Simulation summary

Q: What does r2SCAN+rVV10 with HSE06 band edges give for a hexagonal V2AlC(0001)/orthorhombic TlI(010) stack (remark: this method failed a lab check: a barrier's change between two metals on one substrate)?
A: The n-type barrier height is 0.953 eV and the p-type barrier height is 1.30 eV.

Q: What does r2SCAN+rVV10 with HSE06 band edges give for a tetragonal CoPt(001)/tetragonal Cu2ZnGeSe4(001) stack (remark: this method failed a lab check: a barrier's change between two metals on one substrate)?
A: The n-type barrier height is 0.192 eV and the p-type barrier height is 0.603 eV.

Task: estimate the r2SCAN+rVV10 with HSE06 band edges result for Cu(111) deposited on Ta3N5(110) (pseudobrookite type).
Answer: n-type barrier height 0.35 eV

Task: estimate the r2SCAN with hybrid band edges result for amorphous Ga0.9La0.1O1.29N0.14 on 4H-SiC (remark: a learned potential made the glass; this method failed a lab check: barrier for electrons).
Answer: electron barrier height -0.795 eV